DFT results

formula; symmetry; method; result
Zn3In2O6; R3m, #160; r2SCAN meta-GGA; "powder d_eff 5.31 pm/V; largest second-harmonic generation d coefficient for all-parallel polarisations 12.0 pm/V; nonlinear optical Miller delta δM 0.129 pm/V"
Sc3GaAl3Ge2; P-62m, #189; PET-OMAD-S (machine-learned potential); "Voigt–Reuss–Hill shear modulus 41.20 GPa; Young's modulus (Voigt–Reuss–Hill average) 106.5 GPa; single-crystal elastic constant C11 135.1 GPa; single-crystal elastic constant C12 80.29 GPa; single-crystal elastic constant C13 44.33 GPa; single-crystal elastic constant C33 162.7 GPa"